Simulation summary

Na2FeO3 (sodium iron oxide) in Cmcm
functional: DFT (r2SCAN)
unit cell volume: 368.9 Å³
number of atoms in the cell: 24